Task: estimate the r2SCAN+rVV10 with HSE06 band edges result for the Ir (111)/polar orthorhombic hafnia-structured ZrO$_2$ (210) interface.
Answer: electron barrier 2.85 eV

Q: What does DFT-r2SCAN give for cubic Sn$_{29}$Si$_5$ (F$\bar{4}$3m)?
A: The volume is 37.5 Å³/atom.

Task: estimate the r2SCAN+rVV10 with HSE06 band edges result for a Pr-on-Ca substitution in monoclinic Ca$_6$Bi$_2$AsP (P2$_1$/c) (lattice site 4e (0.25, 0.69, 0.05), growth environment where the defect forms most readily) (remark: further charges may be stable).
Answer: formation energy with Fermi level in mid gap 0.57 eV

Q: What does DFT-r2SCAN give for triclinic SnP$_2$O$_7$ (stannic pyrophosphate) (P$\bar{1}$) (remark: without LO-TO splitting)?
A: The top optical phonon is 1253 cm-1.

Q: What does r2SCAN+rVV10 give for gamma-InSe (R3m)?
A: The energy of formation is -0.65 eV/atom.
Measurements on it find a formation enthalpy of -118 kJ/mol (rhombohedral, 298 K).

Task: estimate the DFT-r2SCAN result for MgMnO4 (C2221).
Answer: mean spins with what they induce (Mn) 1 μB

Task: estimate the DFT-r2SCAN result for orthorhombic SrB$_4$Se$_7$ (Pmn2$_1$).
Answer: electron density of states mass 1.4 m_e, effective density of conduction states at 300 K 4.4e+19 per cm³, distance to the next conduction band 0.00 eV, hole mass 1.6 m_e, hole density of states mass 3.7 m_e and effective density of valence states at 300 K 1.8e+20 per cm³

Task: estimate the r2SCAN + spin-orbit coupling result for orthorhombic CrNi$_2$B$_4$ (Immm).
Answer: magnetic anisotropy constant 0.33 MJ/m³ and magnetic anisotropy energy 0.11 meV per magnetic atom

Task: estimate the r2SCAN+rVV10 result for the trigonal Sc$_3$C$_2$Cl(0001) surface (P$\bar{3}$m1) (alternate slab termination) (remark: may be polar).
Answer: surface energy 1.36 J/m2

Q: What does DFT-r2SCAN give for Sc3Zn3N (Fd-3m)?
A: The bulk modulus is 112 GPa.

Q: What does DFT-r2SCAN give for Sc6HfS8 (Fm-3m)?
A: The energy of formation is -2.10 eV/atom.

Q: What does DFT-r2SCAN give for t-hafnium(IV) oxide?
A: The density is 10.65 g/cm³, the mean distance to the nearest neighbour is 2.051 Å, the lattice constant a is 3.561 Å, the lattice constant c is 5.174 Å and the shortest distance from Hf to another atom is 2.051 Å.
As measured, HfO2 (phase not stated) has a density of 10.1 g/cm³.

Task: estimate the DFT-HSE06 result for a S-on-P substitution in monoclinic Na$_3$BP$_2$ (P2$_1$/c) (crystallographic site 4e, x/a = 0.0, y/b = 0.72, z/c = 0.36).
Answer: transition level above valence band (+1/0) 1.98 eV, transition level below conduction band (+1/0) 0.63 eV, transition level above valence band (0/-1) 2.09 eV and transition level below conduction band (0/-1) 0.52 eV

Task: estimate the DFT-r2SCAN result for orthorhombic PdPtS$_2$ (Pmna) (at T = 300 K).
Answer: median free path (heat carriers) 160 nm, median speed (heat carriers) 2.5 km/s and median lifetime (heat carriers) 57 ps

Task: estimate the PBE0 result for a N-on-O substitution paired with a Sc-on-Zr substitution in m-zirconium(IV) oxide (remark: the host may rearrange around N_O(+3)).
Answer: binding energy (positive if they attract) (N_O(+3) + Sc_Zr(-1) → N_O–Sc_Zr(+2)) 1.17 eV

Q: What does HISS give for W2SeSTe2 (Pm)?
A: The theoretical band gap is 1.00 eV.